DFT results

r²SCAN+rVV10 predicts that ZrGeO₄(001) on rhombohedral Ga₂O₃(101̄1) has a work of separation of 1.45 J/m², a shortest distance across of 1.85 Å and an interface dipole of -0.628 eV. r²SCAN+rVV10 gives Ge₂ON₂(010) on rhombohedral InSe(0001) a work of separation of 0.32 J/m², a shortest distance across of 2.85 Å and an interface dipole of 0.78 eV. r²SCAN+rVV10 gives Fm-3m Rh(110) on I-43d Bi4Si3O12(110) (remark: this method failed a lab check: work of separation) a work of separation of 1.31 J/m². r²SCAN+rVV10 predicts that Fm-3m ZrO2(110) on C2/c BiO2(100) has a work of separation of 1.25 J/m², a shortest distance across of 2.07 Å and an interface dipole of 0.38 eV. r²SCAN+rVV10 predicts that Sn(100) on CdTe(110) (remark: this method failed a lab check: work of separation) has a work of separation of 0.42 J/m². r²SCAN+rVV10 predicts that C2/m Ni3Sn4(100) on I4/mcm Fe2B(101) has a work of separation of 3.43 J/m², a shortest distance across of 1.94 Å and a contact potential of 0.04 eV. r²SCAN+rVV10 predicts that CsAu(110) on AgGaS₂(101) has a work of separation of 0.72 J/m², a shortest distance across of 2.47 Å and an interface dipole of -2.24 eV. r²SCAN+rVV10 gives GaP(111)B on YI₃(0001) a work of separation of 0.25 J/m², a shortest distance across of 2.91 Å and an interface dipole of 0.86 eV. r²SCAN+rVV10 gives Zr₃Al₃C₅(0001) on Al(111) a work of separation of 1.98 J/m², a shortest distance across of 2.64 Å and a contact potential of -1.35 eV. r²SCAN+rVV10 predicts that Hf(0001) deposited on Ti₂N(111) (anti-rutile structure) has a work of separation of 3.55 J/m², a work of adhesion (at most twice the metal's surface energy) of 3.55 J/m², a contact angle of 50 degrees and a spacing of 2.28 Å. r²SCAN+rVV10 predicts that Gd₃BiO₃(001) on WSe₂(0001) has a work of separation of 0.714 J/m² and a shortest distance across of 2.99 Å. r²SCAN+rVV10 gives Bi(0001) on CeO2(111) (fluorite structure) (remark: this method failed a lab check: a work of adhesion's change between two substrates) a work of separation of 0.39 J/m² and a work of adhesion (at most twice the metal's surface energy) of 0.39 J/m². r²SCAN+rVV10 gives Ni(001) deposited on C(001) (diamond structure) (remark: this method failed its lab check) a work of separation of 3.85 J/m², a work of adhesion (at most twice the metal's surface energy) of 3.85 J/m² and a contact angle of 71 degrees. Experimentally, Ni on C (graphite) has a work of adhesion of 2.985 J/m² (1773 K, liquid metal, not carbon-saturated, wetting angle). r²SCAN+rVV10 predicts that cubic La₂O₃(110) on Si(110) has a work of separation of 1.95 J/m², a shortest distance across of 1.70 Å and an interface dipole of -3.75 eV. r²SCAN+rVV10 gives Ta₃AlC₂(0001) on ZrSi₂(010) a work of separation of 5.33 J/m², a shortest distance across of 2.60 Å and a contact potential of -0.36 eV. r²SCAN+rVV10 gives La₂Pd₂O₅(100) on SrZnO₂(001) a work of separation of 1.66 J/m², a shortest distance across of 2.37 Å and an interface dipole of -0.122 eV. r²SCAN+rVV10 predicts that Fd-3m Pd13Te3(100) on Fm-3m TbAs(100) has a work of separation of 2.17 J/m², a shortest distance across of 2.41 Å and a contact potential of 0.72 eV. r²SCAN+rVV10 gives I41/amd TbPO4(100) on I41/amd HfSiO4(100) a work of separation of 2.23 J/m², a shortest distance across of 2.20 Å and an interface dipole of -0.46 eV. r²SCAN+rVV10 predicts that NbTe₂(101̄) on AgAlTe₂(110) (remark: this method failed a lab check: work of separation) has a work of separation of 0.176 J/m². r²SCAN+rVV10 gives PtCoO₂(0001) on Ba₃As₂O₈(0001) (remark: this method failed a lab check: work of separation) a work of separation of 1.16 J/m². r²SCAN+rVV10 predicts that CaO₂H₂(0001) on V₂O₅(001) has a work of separation of 0.259 J/m², a shortest distance across of 2.36 Å and an interface dipole of -2.24 eV. r²SCAN+rVV10 gives V(110) on Al2O3(11−20) (corundum structure) (remark: this method failed a lab check: a work of adhesion's change between two substrates) a work of separation of 2.59 J/m², a work of adhesion (at most twice the metal's surface energy) of 2.59 J/m² and a contact angle of 96 degrees. r²SCAN+rVV10 gives Nb₂Se(100) on InBO₃(101̄1) (remark: this method failed a lab check: work of separation) a work of separation of 1.31 J/m². r²SCAN+rVV10 predicts that In₂Si₂O₇(110) on AlP(110) has a work of separation of 1.45 J/m², a shortest distance across of 1.66 Å and an interface dipole of -0.71 eV.